CoFe2Ge (P4/mmm) | r²SCAN | CIELAB lightness L* 80 | redness (a*) 1 | CIE 1976 b* coordinate 6 | C* value in CIELAB color space 6
OP2S3Sc6 (C2/m) | r²SCAN | CIELAB lightness L* 52 | redness (a*) 12 | CIE 1976 b* coordinate -5 | C* value in CIELAB color space 14
ordered Mg2.5Zn0.5Ga (P6_3/mmc) | r²SCAN | CIELAB lightness L* 90 | redness (a*) -2 | CIE 1976 b* coordinate -2 | C* value in CIELAB color space 3
Al5Cu4La2 (Fmmm) | r²SCAN | CIELAB lightness L* 81 | redness (a*) -2 | CIE 1976 b* coordinate 1 | C* value in CIELAB color space 2